Simulation summary

r2SCAN+rVV10 gives InSeTe2 in P21/m, no. 11 an isochoric heat capacity (50 K) of 52.8 J/(mol K), an isochoric heat capacity (100 K) of 81.2 J/(mol K), an isochoric heat capacity (200 K) of 94.4 J/(mol K), an isochoric heat capacity (298 K) of 97.2 J/(mol K), an isochoric heat capacity (600 K) of 99.2 J/(mol K) and an isochoric heat capacity (1000 K) of 99.6 J/(mol K). r²SCAN gives BaN2Ti in P4/nmm, no. 129 an isochoric heat capacity (50 K) of 17.2 J/(mol K), an isochoric heat capacity (100 K) of 37.2 J/(mol K), an isochoric heat capacity (200 K) of 64.8 J/(mol K), an isochoric heat capacity (298 K) of 78.8 J/(mol K), an isochoric heat capacity (600 K) of 93.2 J/(mol K) and an isochoric heat capacity (1000 K) of 97.2 J/(mol K). r²SCAN gives AgAuBa4O6 in Cmcm, no. 63 an isochoric heat capacity (50 K) of 86 J/(mol K), an isochoric heat capacity (100 K) of 164 J/(mol K), an isochoric heat capacity (200 K) of 235 J/(mol K), an isochoric heat capacity (298 K) of 264 J/(mol K), an isochoric heat capacity (600 K) of 289 J/(mol K) and an isochoric heat capacity (1000 K) of 295 J/(mol K). r²SCAN predicts that BFeTa in P-62m, no. 189 has an isochoric heat capacity (50 K) of 8.1 J/(mol K), an isochoric heat capacity (100 K) of 26.4 J/(mol K), an isochoric heat capacity (200 K) of 49.2 J/(mol K), an isochoric heat capacity (298 K) of 60.0 J/(mol K), an isochoric heat capacity (600 K) of 70.5 J/(mol K) and an isochoric heat capacity (1000 K) of 73.2 J/(mol K). r²SCAN predicts that Mg2S4SeZn3 in I-4m2, no. 119 has an isochoric heat capacity (50 K) of 58 J/(mol K), an isochoric heat capacity (100 K) of 126 J/(mol K), an isochoric heat capacity (200 K) of 200 J/(mol K), an isochoric heat capacity (298 K) of 224 J/(mol K), an isochoric heat capacity (600 K) of 243 J/(mol K) and an isochoric heat capacity (1000 K) of 247 J/(mol K). r²SCAN gives AlK2NaO3 in Cmme, no. 67 an isochoric heat capacity (50 K) of 26.6 J/(mol K), an isochoric heat capacity (100 K) of 71.4 J/(mol K), an isochoric heat capacity (200 K) of 119.7 J/(mol K), an isochoric heat capacity (298 K) of 141.4 J/(mol K), an isochoric heat capacity (600 K) of 163.8 J/(mol K) and an isochoric heat capacity (1000 K) of 170.8 J/(mol K). r2SCAN+rVV10 predicts that CuSn(NH3)2(OH)6 in P-1 has an isochoric heat capacity (50 K) of 40 J/(mol K), an isochoric heat capacity (100 K) of 101 J/(mol K), an isochoric heat capacity (200 K) of 198 J/(mol K), an isochoric heat capacity (298 K) of 262 J/(mol K), an isochoric heat capacity (600 K) of 365 J/(mol K) and an isochoric heat capacity (1000 K) of 429 J/(mol K). r²SCAN predicts that HoNbO4 in C2/c, no. 15 has an isochoric heat capacity (50 K) of 18.0 J/(mol K), an isochoric heat capacity (100 K) of 48.6 J/(mol K), an isochoric heat capacity (200 K) of 90.6 J/(mol K), an isochoric heat capacity (298 K) of 113.4 J/(mol K), an isochoric heat capacity (600 K) of 138.0 J/(mol K) and an isochoric heat capacity (1000 K) of 145.2 J/(mol K). r2SCAN+rVV10 predicts that BaBiCuSe3 in P21/m has an isochoric heat capacity (50 K) of 76.8 J/(mol K), an isochoric heat capacity (100 K) of 121.8 J/(mol K), an isochoric heat capacity (200 K) of 141.6 J/(mol K), an isochoric heat capacity (298 K) of 145.8 J/(mol K), an isochoric heat capacity (600 K) of 148.8 J/(mol K) and an isochoric heat capacity (1000 K) of 149.4 J/(mol K). r²SCAN predicts that Se4V5 in C2/m, no. 12 has an isochoric heat capacity (50 K) of 45.0 J/(mol K), an isochoric heat capacity (100 K) of 126.9 J/(mol K), an isochoric heat capacity (200 K) of 190.8 J/(mol K), an isochoric heat capacity (298 K) of 207.9 J/(mol K), an isochoric heat capacity (600 K) of 220.5 J/(mol K) and an isochoric heat capacity (1000 K) of 223.2 J/(mol K). r2SCAN+U+rVV10 gives O1-NiO2 in P-3m1 an isochoric heat capacity (50 K) of 3.3 J/(mol K), an isochoric heat capacity (100 K) of 10.8 J/(mol K), an isochoric heat capacity (200 K) of 31.8 J/(mol K), an isochoric heat capacity (298 K) of 48.0 J/(mol K), an isochoric heat capacity (600 K) of 66.3 J/(mol K) and an isochoric heat capacity (1000 K) of 71.7 J/(mol K). r2SCAN+rVV10 gives AgSO4·H2O in P-1, no. 2 an isochoric heat capacity (50 K) of 30.6 J/(mol K), an isochoric heat capacity (100 K) of 62.1 J/(mol K), an isochoric heat capacity (200 K) of 103.5 J/(mol K), an isochoric heat capacity (298 K) of 131.4 J/(mol K), an isochoric heat capacity (600 K) of 175.5 J/(mol K) and an isochoric heat capacity (1000 K) of 197.1 J/(mol K). r2SCAN+rVV10 predicts that As2HgNa4 in R-3m, no. 166 has an isochoric heat capacity (50 K) of 72.8 J/(mol K), an isochoric heat capacity (100 K) of 128.8 J/(mol K), an isochoric heat capacity (200 K) of 160.3 J/(mol K), an isochoric heat capacity (298 K) of 168.0 J/(mol K), an isochoric heat capacity (600 K) of 172.9 J/(mol K) and an isochoric heat capacity (1000 K) of 174.3 J/(mol K). r²SCAN predicts that Ga3InO6 in Cm, no. 8 has an isochoric heat capacity (50 K) of 29 J/(mol K), an isochoric heat capacity (100 K) of 79 J/(mol K), an isochoric heat capacity (200 K) of 149 J/(mol K), an isochoric heat capacity (298 K) of 188 J/(mol K), an isochoric heat capacity (600 K) of 230 J/(mol K) and an isochoric heat capacity (1000 K) of 242 J/(mol K). r²SCAN gives O4SbSn in Cmmm, no. 65 an isochoric heat capacity (50 K) of 18.6 J/(mol K), an isochoric heat capacity (100 K) of 50.4 J/(mol K), an isochoric heat capacity (200 K) of 94.8 J/(mol K), an isochoric heat capacity (298 K) of 117.6 J/(mol K), an isochoric heat capacity (600 K) of 139.8 J/(mol K) and an isochoric heat capacity (1000 K) of 145.8 J/(mol K). r2SCAN+U predicts that NiPtO4 in Cmmm has an isochoric heat capacity (50 K) of 11.4 J/(mol K), an isochoric heat capacity (100 K) of 38.4 J/(mol K), an isochoric heat capacity (200 K) of 82.2 J/(mol K), an isochoric heat capacity (298 K) of 108.0 J/(mol K), an isochoric heat capacity (600 K) of 136.2 J/(mol K) and an isochoric heat capacity (1000 K) of 144.6 J/(mol K).